Formula	Symmetry	System	Theory	Remark	Result
tetragonal Na4HgBr4	I4/m	-	r2SCAN+rVV10 shifted to the HSE06 gap	-	refractive index at 589 nm (E ⊥ c) 1.79; refractive index n in the crystallographic c direction at λ = 589 nm 1.75
CuAu-ordered InGaP2	P-4m2	interstitial Ga	DFT-HSE06	further charges may be stable	trap level Et − Ev (3+/2+) 0.41 eV; trap depth Ec − Et (3+/2+) 1.35 eV; trap level Et − Ev (2+/+) 0.62 eV; trap depth Ec − Et (2+/+) 1.14 eV; trap level Et − Ev (+/0) 1.75 eV; donor ionization energy (+/0) 0.01 eV
Pm-3m ZrIr3(110) on F-43m AlP(110)	-	-	r2SCAN+rVV10	-	shortest interatomic distance across the interface 2.18 angstrom; interface dipole (ID) -0.00992 eV
tetragonal Y4Rh2Zn	P4/mmm	-	DFT-r2SCAN	-	ρ × λ (worst axis) 15.1 ×10⁻¹⁶ Ω m²
PdCu2Ag	Cmmm	-	DFT-r2SCAN	-	ε1 at 633 nm -12; imaginary permittivity ε″ at 633 nm 15
tetragonal Cs2PdH2	I4/mmm	-	DD-PBE0	-	calculated band-gap energy 2.55 eV
monoclinic Sr5P8	C2/m	-	r2SCAN+rVV10	-	average on-site harmonic force constant for strontium 80 N/m; average on-site harmonic force constant for phosphorus 149 N/m
tetragonal Y3Zn2Ga	P4/mmm	neutral Y-on-Zn antisite (Y_{Zn}), simulation box of 24 atoms	DFT (LDA)	-	DOS near EF (about ±0.4 eV) 0.971 states/eV per atom
AgHgSeCl	Pbam	-	r2SCAN+rVV10	-	calculated band-gap energy 1.19 eV
monoclinic NbW4Mo	C2/m	(1 0 0) surface plane, 15.5 Å slab	DFT (LDA)	doubtful: it includes the strain energy of another functional's geometry	surface energy 3.78 J/m²
hexagonal AgZn15	P-6m2	-	DFT-r2SCAN	-	calculated band-gap energy 0.00 eV
monoclinic Rb2TlMoCl6	P21/m	-	r2SCAN+U+rVV10	-	atomic volume 30.4 A^3/atom